DFT results

- Mg3ScO3N (P4/mmm): HSE06 net moment 0.00 μB/formula unit
- orthorhombic Co5 Ni6 V1 (Immm): r2SCAN net magnetic moment per f.u. 11.49 Bohr magnetons
- tetragonal C2 Si2 U3 (I4/mmm): r2SCAN magnetic moment 5.01 μB per formula unit
- ThRu2Ge2 (I4/mmm): r2SCAN net magnetic moment 0.00 μB/formula unit
- monoclinic O6 Sr2 Y1 Zr1 (P2_1/c): r2SCAN net magnetic moment per f.u. 1.0 Bohr magnetons
- trigonal C6 Mn2 N6 Ru1 (P-31m): HSE06 (remark: not the ground state) total magnetic moment 10.00 μB per formula unit
- monoclinic Hf1 O8 Ti2 V1 (Pm): LDA (remark: another spin order may be lower) magnetic moment 1.00 μB/formula unit
- cubic Cd2 Mg1 Nd1 (Fm-3m): PBEsol (remark: another spin order may be lower) total moment μ_tot 3.53 μB per formula unit
- orthorhombic Ba2 Ga1 O5 Sc1 (Imma): PBEsol net magnetic moment 0.00 μB per formula unit
- monoclinic K2 Nb4 O13 V2 (C2/m): PBE+U magnetic moment 0.00 μB/formula unit
- BaHg2F6 (P-6): r2SCAN net moment per formula unit 0.00 μB
- orthorhombic Cu7 F32 Hg1 Sr8 (Immm): r2SCAN+U (remark: the magnetic order is undecided) magnetic moment 1.00 μB/formula unit
- trigonal O6 Tm2 W1 (P312): PBE (remark: 4f moments left out) total magnetic moment 0.00 μB/formula unit
- Bi4SiTe5 (I4/m): r2SCAN magnetic moment 0.00 μB per formula unit
- tetragonal Br5 Cl1 Ir1 Rb2 (I4mm): HSE12 net magnetic moment 1.00 μB/formula unit
- tetragonal Lu1 O6 Ru1 Sr2 (P4/mmm): vdW-DF2 (remark: not the ground state) total magnetic moment per formula unit 2.52 μB
- triclinic Cu1 In5 K4 Se10 (P-1): r2SCAN+rVV10 net moment per formula unit 0.00 μB
- Cs4Zr9N12 (P-3): r2SCAN+rVV10 total moment μ_tot 0.00 μB per formula unit
- LiRuBi2O6 (R3): PBEsol (remark: not the ground state) magnetic moment 2.65 μB per formula unit
- TlScZr2Se6 (R-3): r2SCAN+rVV10 total moment μ_tot 0.00 μB per formula unit
- monoclinic Mn1 S7 Y4 (Cm): r2SCAN net magnetic moment per f.u. 0.00 Bohr magnetons
- triclinic Cd1 O40 Si8 Zn15 (P1): r2SCAN magnetic moment per formula unit 0.00 μB
- orthorhombic As1 Cr1 Ge1 O8 V1 (Imm2): r2SCAN magnetic moment 0.00 μB per formula unit
- orthorhombic Cl4 Cu2 Mn1 (Cmmm): r2SCAN+U total moment μ_tot 0.00 μB per formula unit